DFT results

According to DFT-r2SCAN, SrYIrO₆ (P3̄1c) has a net magnetic moment of 0.22 μB/atom. According to DFT-PBEsol, MnRh₃Ga₂ (P3̄m1) (spins up-up-down-down) has a net magnetic moment of 0.00 μB/atom. At the DFT-r2SCAN level, BaCu(TeO₃)₂ (C2/c) shows a net magnetic moment of 0.00 μB/atom. At the DFT-r2SCAN level, BaIn2ZrSe6 (P21/m) shows a net magnetic moment of 0.00 μB/atom. According to r2SCANh, Sr23ScSn4O32 (Cmmm) has a net magnetic moment of 0.00 μB/atom. At the DFT-r2SCAN level, Ni2VAl (P4/mmm) shows a net magnetic moment of 0.56 μB/atom. At the DFT-r2SCAN level, BaSrSiS₄ (Pnma) shows a net magnetic moment of 0.00 μB/atom. At the r2SCAN+rVV10 level, CdTh₄Te₃ (Im3̄m) shows a net magnetic moment of 0.00 μB/atom. According to DFT-r2SCAN, EuCO₃ (Pnma) has a net magnetic moment of 1.40 μB/atom. At the r2SCAN+rVV10 level, NiRhBi₄ (P2/m) shows a net magnetic moment of 0.00 μB/atom. According to r2SCAN+U, CaCuMg30O32 (P4/mmm) has a net magnetic moment of 0.00 μB/atom. According to DFT-r2SCAN, TlFe₂S₃ (P2₁/m) has a net magnetic moment of 0.00 μB/atom.